{"formula": "Pt2WTa(212) surface", "sg": "P4/mmm", "xc": "r²SCAN", "work function [eV]": 4.56}
{"formula": "Sc3PbN2(10-10) surface", "sg": "P63/mmc", "xc": "GGA-PBEsol", "work function [eV]": 3.14}
{"formula": "In5CoDy(100) surface", "sg": "P4/mmm", "case": "outermost layer DyCoIn2, subsurface 3 In", "xc": "r²SCAN", "work function [eV]": 4.06}
{"formula": "GaCo4Mn2Si(10-11) surface", "sg": "R-3m", "case": "outermost layer Co, subsurface Ga", "xc": "r²SCAN", "work function [eV]": 4.52}
{"formula": "Pd8Ge2Si(201) surface", "sg": "C2/m", "xc": "r²SCAN", "work function [eV]": 4.60}
{"formula": "Bi3InTe4(100) surface", "sg": "I4/mmm", "case": "6.4 Å thin film", "xc": "r2SCAN+D4", "work function [eV]": 3.88}
{"formula": "Ga3PtBa(101) surface", "sg": "I4mm", "case": "outermost layer Ba, subsurface Ga and Pt", "xc": "r²SCAN", "work function [eV]": 1.87}
{"formula": "Ag6Cu", "sg": "R-3", "case": "(11-20) surface, 3.7 Å film", "xc": "GGA-PBEsol", "work function [eV]": 4.50}
{"formula": "PtHf6Sb2(10-10) surface", "sg": "P-62m", "xc": "r²SCAN", "work function [eV]": 4.13}
{"formula": "Pd8NbTi2(001) surface", "sg": "C2/m", "case": "12.0 Å thin film", "xc": "r²SCAN", "work function [eV]": 4.02}
{"formula": "Pb3Tm5Ge(31-1) surface", "sg": "C2/m", "xc": "r²SCAN", "work function [eV]": 3.72}
{"formula": "GaCu2Sr(10-11) surface", "sg": "R-3m", "case": "outermost layer half a plane of Ga, subsurface Cu", "xc": "r²SCAN", "work function [eV]": 3.81}